Computed values

DFT (r2SCAN) predicts that monoclinic yttrium borate has a unit cell volume of 653.4 Å³ and a number of formula units Z of 12.